First-principles data

[r2SCAN] Cu4InSb in F-43m: unit cell volume (24 atoms) = 368.8 Å³